Calculated properties

With optB86b-vdW, we obtain for Nb2 Pt1 Te6 (C2/m) a density of 8.05 g/cm^3, a ΔE vs. competing phases of 30 meV atom⁻¹ and a density of states at the Fermi level of 0.47 per eV per atom.

Calculations on C13H13F3O3S (Cc) with r²SCAN+rVV10 yield a density of states effective mass for electrons of 15 m_e, a conduction band effective density of states Nc at 300 K of 1.5e+21 cm⁻³, a splitting between the lowest and second-lowest conduction bands of 0.00 eV, a mh of 38 m_e, a hole DOS effective mass of 18 m_e and a VB effective density of states at 300 K of 1.8e+21 cm⁻³.

With r2SCAN, we obtain for interstitial He in B2 PdAl (Pm-3m) a M_tot(host cell + one He atom) − M_tot(host cell) of 0.00 μB.

Calculations on Al4 Ta5 (P6_3/mcm) with r2SCAN yield a Fermi-level DOS including spin-orbit effects of 0.30 per eV per atom and a cohesive energy Ec including the spin-orbit interaction of 6.02 eV per atom.

Calculations on Ni1 Pt1 (Pm-3m) with LAK yield an electronic DOS in a window of about ±0.2 eV centered on the Fermi energy of 1.551 states/eV per atom.

Calculations on the (001) surface of Ni3Ge4 (C2/m) (no spin) with r2SCAN yield a specific surface energy of 1.27 J/m².

Calculations on NaMgUCl6 (P-31c) with r²SCAN+U yield an average electron effective mass of 11.00 m_e.

Calculations on Cu1 Mo1 O4 (P-1) with r2SCAN yield a lattice vibrational free energy at 50 K of 71 meV atom⁻¹, a lattice vibrational free energy at 100 K of 70 meV atom⁻¹, a lattice vibrational free energy at 200 K of 60 meV atom⁻¹, a lattice vibrational free energy at 298 K of 44 meV atom⁻¹, a lattice vibrational free energy at 600 K of -42 meV atom⁻¹ and a lattice vibrational free energy at 1000 K of -210 meV atom⁻¹.